DFT results

compound  symmetry  method  remark  effective mass of electrons [m₀]
tetragonal Ca2ScTaO6  P4/mmm  DFT (PBEsol)  -  0.57
tetragonal ordered Cs0.5Rb0.5Au  P4/mmm  r2SCAN meta-GGA  -  0.26
trigonal AcZrSbO6  P-31c  r2SCAN meta-GGA  -  0.64
orthorhombic CaGaSb  Pnma  r2SCAN+rVV10  -  0.74
triclinic C6H8O4  P1  HSE06+D3  doubtful  2.44
orthorhombic Sr2Pb  Pnma  r2SCAN meta-GGA  -  0.10
tetragonal RbBa2Mn2F11  I4/mmm  r2SCAN+U  -  6.10
orthorhombic Sr2TaN3  Cmc21  r2SCAN meta-GGA  -  0.56
monoclinic C12H8MnN2O4  C2/c  r2SCAN+rVV10  -  1.70
Tl2Pb2O3  C2/c  r2SCAN meta-GGA  -  0.44
tetragonal RbBa2V2F11  I4/mmm  r2SCAN+U  -  25.00
PbBi2S4  Cmcm  DFT-LDA  -  0.18